{"formula": "VAgCaO4", "sg": "Pnma, No. 62", "xc": "r2SCAN", "rms displacement of V along the a axis at 298 K [angstrom]": 0.080, "root mean square displacement (RMSD) of V along the crystallographic b axis at 298 K [angstrom]": 0.076, "root-mean-square displacement of vanadium along the c axis at 298 K [angstrom]": 0.078, "rms displacement of O along the a axis at 298 K [angstrom]": 0.104, "root mean square displacement (RMSD) of O along the crystallographic b axis at 298 K [angstrom]": 0.114, "root-mean-square displacement of oxygen along the c axis at 298 K [angstrom]": 0.113}
{"formula": "amorphous GeTeSe (atomic ratio Ge:Te:Se = 14:78:8)", "xc": "r2SCAN+rVV10", "remark": "a learned potential made the glass; its conductivities tend to be high", "Cahill-Pohl lower limit to the thermal conductivity at room temperature [W m-1 K-1]": 0.22, "Cahill–Pohl κ_min in the high-temperature limit [W m-1 K-1]": 0.23, "longitudinal acoustic (LA) sound velocity vLA [km s⁻¹]": 2.13, "vT [km s⁻¹]": 1.15}
{"formula": "Bi2O2S", "sg": "Pnnm, No. 58", "xc": "DD-r2SCANH with spin-orbit coupling", "difference between the lowest direct and fundamental band gaps (E_dir − Eg) in DD-r2SCANH [eV]": 0.44}
{"formula": "Mn2CrNb3", "sg": "P4/mmm, No. 123", "xc": "r2SCAN", "magnetic ordering temperature in the mean-field approximation [K]": 429, "TCW [K]": 395}
{"formula": "WInO4", "sg": "Cmmm, No. 65", "case": "neutral missing W atom (VW)", "xc": "r2SCAN+U", "total magnetic moment change ΔM upon vacancy formation [μ_B]": -6}
{"formula": "BiPt2Zr2", "sg": "P4/mbm, No. 127", "xc": "r2SCAN", "E_form [eV atom⁻¹]": -0.86}
{"formula": "InHf3C2 MAX phase", "xc": "r2SCAN", "remark": "metallic, and in good metals electrons carry most of the heat", "electronic thermal conductivity LσT at room temperature (Wiedemann–Franz) [W m-1 K-1]": 42, "B/G": 1.35, "longitudinal speed of sound [km s⁻¹]": 5.21, "transverse sound velocity [km s⁻¹]": 3.18, "average sound velocity [km s⁻¹]": 3.51, "Debye temperature [K]": 416, "minimum lattice thermal conductivity κ_min [W m-1 K-1]": 1.0}
{"formula": "PdPt3Zn4", "sg": "I4/mmm", "xc": "r2SCAN", "interband ε2 at 0.5 eV": 24, "interband ε2 at 0.75 eV": 17, "interband ε2 at 1 eV": 15, "interband ε2 at 1.25 eV": 13, "interband ε2 at 1.5 eV": 13, "interband ε2 at 2 eV": 13}